Computed values

formula; symmetry; method; DOS at E_F with SOC [per eV per atom]
K3LaTh2Te6; C2/m; r2SCAN+rVV10; 0.57
PtGaGe; #216; r²SCAN; 0.30